{"compound": "orthorhombic PdSbAs", "space_group": "Pmn21", "system": "-0.8% isotropic strain within the (001) plane", "method": "r2SCAN", "lowest optical phonon at the zone centre (negative if imaginary) [cm⁻¹]": 84.24}
{"compound": "monoclinic Sc5NO5", "space_group": "C2/m", "system": "neutral scandium vacancy (site 1 of 3), 33-atom simulation cell", "method": "r2SCAN", "density of states within about 0.4 eV of the Fermi level [states/eV per atom]": 0.202}
{"compound": "monoclinic Pb5S2Se2Te", "space_group": "C2/m", "system": "-2.25% uniaxial deformation along [010]", "method": "HSE06", "longest distance from S to its first shell of neighbours [Å]": 3.112, "mean transverse strain [%]": 0.179}
{"compound": "orthorhombic LaCu5Ga2", "space_group": "Immm", "method": "r2SCAN", "colour CIELAB (L*)": 84, "colour CIELAB (a*)": 4, "colour CIELAB (b*)": 13, "colour CIELAB (C*)": 14}